trigonal Cu₅TeS₄ (space group P3̄m1)
functional: r2SCAN+rVV10
D_calc: 5.28 g cm⁻³
ΔE vs. competing phases: 11 meV/atom
energy of cohesion: 3.79 eV/atom
DOS at EF: 0.56 per eV per atom

zinc-blende MgSe, Seᵢ defect
functional: r2SCAN+rVV10 with HSE06 band edges
number of unpaired spins in charge state +2: 0.00
number of unpaired spins in charge state +1: 1
number of unpaired spins in charge state 0: 0.00
number of unpaired spins in charge state -2: 0.00

monoclinic Bi₂CuMnO₆ (space group C2/m)
functional: r2SCAN+SOC
m_orb(Cu) for M ∥ b: 0.023 μ_B
m_orb(Mn) for M ∥ b: -0.023 μ_B
orbital magnetic moment of copper with spins along [0.38 0 1]: 0.029 μ_B
orbital magnetic moment of manganese with spins along [0.38 0 1]: -0.030 μ_B

orthorhombic NaTaO₃ (space group Pnma)
functional: r2SCAN
D_calc: 7.15 g cm⁻³
ΔE vs. competing phases: -56 meV/atom
energy of cohesion: 6.41 eV/atom
measured: density = 7.119 g/cm³ (perovskite type, X-ray cell volume)

monoclinic Ge₂TeSe₄S₂ (space group C2), -3% uniaxial strain along [010]
functional: rVV10
average DOS within approximately ±0.2 eV of the Fermi level: 0.207 states/eV per atom
elastic strain energy: 4.722 meV/atom
uniaxial stress (+ tensile, − compressive): -2.131 GPa

rock-salt SrTe (space group Fm-3m), holes
functional: HSE06+SOC
600 K Seebeck coefficient when doped to 1e+18 carriers per cubic centimeter: 549 μV/K
600 K Seebeck coefficient when doped to 1e+19 carriers per cubic centimeter: 352 μV/K
600 K Seebeck coefficient when doped to 1e+20 carriers per cubic centimeter: 168 μV/K
600 K Seebeck coefficient when doped to 1e+21 carriers per cubic centimeter: 54 μV/K

PdIrTe4 (space group P2/m)
functional: r2SCAN+rVV10
interband contribution to ε2 at 3 eV: 12
interband contribution to ε2 at 5 eV: 5.5

monoclinic TaNbO₅ (space group Cc)
functional: r2SCAN
static dielectric constant ε0: 36

tetragonal PtPb₂ (space group I4/mcm)
functional: r2SCAN
unscreened plasma energy of the conduction electrons: 5.34 eV
minimum unscreened plasma energy over polarizations: 4.35 eV
lowest bulk plasmon energy: 12.01 eV
localised surface plasmon Q factor (−ε1/ε2) for 633 nm light: 0.43
solar absorptance of an opaque sample: 32 %
visible light transmission (VLT) through a 10 nm film: 18 %

rhombohedral SrCo₃ (space group R3̄m)
functional: PBEsol
total magnetic moment per atom: 1.0 μB/atom

triclinic FeSi₄P₄ (space group P1), S_P defect, site 1a at 0.16 0.01 0.31, in the growth that favours it most
functional: r2SCAN with HSE06 band edges
formation energy (EF = Eg/2): 0.69 eV

cubic SrCaPdAg (space group F4̄3m)
functional: r2SCAN
unscreened plasma frequency: 5.15 eV
root-mean-square Fermi velocity: 6.92 ×10⁵ m/s
bulk resistivity × electron mean free path: 14.6 ×10⁻¹⁶ Ω m²

PrH2 (space group Fm-3m)
functional: rVV10
unit-cell edge length a: 5.584 Å
measured: a = 5.51 Å (fluorite, 298 K)

cubic Y₂O₃, Ge_Y–F_O pair
functional: HSE06
remark: some electrons of F_O–Ge_Y(-4) may be the host's own; the host may rearrange around F_O–Ge_Y(-4); some electrons of Ge_Y(-3) may be the host's own
binding energy (isolated defects minus complex) for n-type limit, EF = Ec: 0.87 eV

olivine Mg₂SiO₄, Mn_Mg defect, site 4c at 0.22 0.25 0.49
functional: r2SCAN with HSE06 band edges
ZPL energy for electron capture by the +1 charge state: 4.08 eV
structural relaxation energy after a defect of charge +1 captures an electron: 1.54 eV
average phonon energy for electron capture in charge state +1: 81 meV
lower bound on the HR factor for electron capture at charge +1: 19.0
classical ΔEb for nonradiative electron capture at charge +1: 1.05 eV
free-to-bound emission peak (radiative electron capture, initial q = +1): 2.54 eV

orthorhombic AgPtAsS₂ (space group Cmc2₁), n-type conduction
functional: HSE06+SOC
maximum power factor divided by relaxation time at 300 K with a Seebeck coefficient magnitude of at least 100 μV/K: 10 ×10¹⁰ W/(m K² s)

Cmcm ZrSi(001) on P-3m1 Ge2As2Te5(0001)
functional: r2SCAN+rVV10
shortest interatomic distance across the interface: 2.55 Å
interface dipole Δ: -0.627 eV

rhombohedral NiBr₂ (space group R3̄m)
functional: r2SCAN+U+rVV10
root-mean-square displacement of Ni along one axis at 0 K: 0.046 Å
root-mean-square displacement of Br along one axis at 0 K: 0.045 Å

monoclinic KCaPu₂Br₈ (space group P2/m)
functional: r2SCAN+U
transport spin polarisation: 100 %

orthorhombic BaSr₂Pt (space group Cmcm)
functional: r2SCAN+rVV10
calculated Eg (with SOC): 0.00 eV

trigonal SrMg₂As₂ (space group P3̄m1), Hᵢ defect, in the growth that favours it most
functional: r2SCAN+rVV10 with HSE06 band edges
formation energy E_f of the defect with charge +1 for a Fermi level at the top of the valence band: 0.89 eV
formation energy E_f of the defect with charge -1 for a Fermi level at the top of the valence band: 2.55 eV

monoclinic Ti₃Nb₄Mo₂ (space group C2/m)
functional: r2SCAN
unscreened plasma frequency: 4.27 eV
root-mean-square Fermi velocity: 3.29 ×10⁵ m/s
bulk resistivity × electron mean free path: 9.48 ×10⁻¹⁶ Ω m²
smallest intraband plasma frequency: 3.17 eV
ħω_p (max): 5.44 eV
product of resistivity and electron mean free path along the most favourable axis: 5.82 ×10⁻¹⁶ Ω m²

trigonal Bi₄GeSe₇ (space group P3̄m1), V_Bi defect, site 2d at 1/3 2/3 0.15, in the growth that favours it most
functional: r2SCAN+rVV10 with HSE06 band edges
remark: By its imaginary polar vibration the perfect crystal would distort at 0 K, and these numbers are for the undistorted form
formation energy (EF = Eg/2): 0.67 eV

tetragonal Mg₄TiPt₅ (space group P4/mmm)
functional: r2SCAN
remark: metallic, and in good metals electrons carry most of the heat
ratio of bulk to shear moduli (K/G): 2.23
speed of sound (longitudinal): 4.37 km s⁻¹
transverse wave speed cT: 2.32 km s⁻¹
Debye-averaged speed of sound: 2.59 km s⁻¹
characteristic Debye temperature Θ: 309 K
κph,min: 0.81 W/(m K)

monoclinic LiPa₂Pt₃ (space group C2/m)
functional: r2SCAN
reflectivity for light of wavelength 450 nm: 48 %
reflectivity for light of wavelength 550 nm: 51 %
reflectivity for light of wavelength 633 nm: 52 %
reflectivity for light of wavelength 650 nm: 52 %

orthorhombic MgRh₅Al₆ (space group Immm)
functional: r2SCAN
interband contribution to ε2 at 3 eV: 8.4
interband contribution to ε2 at 5 eV: 6.8

Y2CoPd (space group P4/mmm)
functional: r2SCAN
EFG tensor eigenvalue Vzz for Y: 0.94 ×10²¹ V/m²
(Vxx − Vyy)/Vzz at the Y site: 0.00
EFG tensor eigenvalue Vzz for Co: 1.16 ×10²¹ V/m²
(Vxx − Vyy)/Vzz at the Co site: 0.00
absolute value of eQV_zz/h at the cobalt nucleus: 11.8 MHz
highest Co NQR frequency: 2.52 MHz

trigonal Ba₂Mg₁₂Al₇ (space group P3̄)
functional: r2SCAN
mean atoms-in-molecules (AIM) basin volume for Ba: 29.7 Å³
mean atoms-in-molecules (AIM) basin volume for Mg: 9.4 Å³
mean atoms-in-molecules (AIM) basin volume for Al: 49.7 Å³

cubic Rh₂Zr₂O₇ (space group Fd3̄m)
functional: r2SCAN
mean atoms-in-molecules (AIM) basin volume for Rh: 12.8 Å³
mean atoms-in-molecules (AIM) basin volume for Zr: 9.9 Å³
mean atoms-in-molecules (AIM) basin volume for O: 10.7 Å³

cubic MgB₁₂ (space group Fm3̄m)
functional: r2SCAN
ratio of bulk to shear moduli (K/G): 1.17
speed of sound (longitudinal): 13.4 km s⁻¹
transverse wave speed cT: 8.43 km s⁻¹
Debye-averaged speed of sound: 9.28 km s⁻¹
characteristic Debye temperature Θ: 1389 K
κph,min: 4.3 W/(m K)

orthorhombic CaMgAu₂Al (space group F222)
functional: r2SCAN+D3(BJ)
average DOS within approximately ±0.4 eV of the Fermi level: 0.442 states/eV per atom

tetragonal In₂Te₂Se (space group I4₁md)
functional: HSE06+SOC
σa/τ (undoped, 900 K): 0.00013 ×10¹⁸ per Ω m s
undoped conductivity σ along lattice vector c divided by scattering time τ at 900 K: 5.4e-05 ×10¹⁸ per Ω m s